Computed values

AlAg₃Sc₄ (P4/mmm, #123) by r2SCAN => unscreened free-electron (Drude) plasma energy 3.98 eV, minimum unscreened ħω_p over polarizations 2.85 eV, quasi-static Q_LSPR (−ε1/ε2) at 633 nm 0.29, solar absorptance of an opaque sample 44 %, VLT (10 nm film) 38 %, mean imaginary part of the interband dielectric function from 800 to 2500 nm 25
IrCaN (P4₂/mmc, #131) by r2SCAN => unscreened free-electron (Drude) plasma energy 5.86 eV, minimum unscreened ħω_p over polarizations 2.21 eV, energy of the lowest plasmon mode 13.42 eV, quasi-static Q_LSPR (−ε1/ε2) at 633 nm 0.66, solar absorptance of an opaque sample 38 %